{"compound": "intermetallic Sc3MnRu2", "space_group": "P4/mmm", "method": "DFT-r2SCAN", "shortest Sc–Ru bond length [Å]": 2.71, "shortest Sc–Mn bond length [Å]": 2.96}
{"compound": "Rb4NaZn3F12", "space_group": "Im-3m", "method": "DFT-r2SCAN", "net magnetization [T]": 0.041, "spin polarisation P(E_F) [%]": -100}
{"compound": "potassium lutetium tungsten oxide KLuW2O8", "space_group": "C2/c", "method": "DFT-HSE06", "theoretical smallest direct gap [eV]": 5.10, "theoretical SOC-corrected band gap [eV]": 5.05, "theoretical SOC-corrected minimum direct gap [eV]": 5.08}
{"compound": "intermetallic VIrPt2", "space_group": "P4/mmm", "method": "DFT-r2SCAN", "N_3d(E_F) of V in states/(eV·V atom)": 1.34, "N_5d(E_F) of Ir in states/(eV·Ir atom)": 0.92, "N_5d(E_F) of Pt in states/(eV·Pt atom)": 0.66}
{"compound": "KNi(CO3)2", "space_group": "R-3", "method": "r2SCAN+U", "spin polarization of the current [%]": 100}
{"compound": "intermetallic HfNiPd", "space_group": "I4mm", "method": "DFT-r2SCAN", "atomic volume [Å^3/atom]": 15.4}
{"compound": "film of marcasite-type NiSb2 (010) on monoclinic Al2Ge2O7 (11-1)", "method": "r2SCAN+rVV10 with HSE06 band edges", "remark": "this method failed a lab check: a barrier's change between two metals on one substrate", "Schottky barrier height for electrons [eV]": 1.46, "Schottky barrier height for holes [eV]": 4.20}
{"compound": "C30H16N4", "space_group": "P-1", "method": "r2SCAN+rVV10", "formation energy relative to the convex hull [meV per atom]": 270, "energy of cohesion [eV atom⁻¹]": 5.63, "volumetric mass density [g/cc]": 1.46}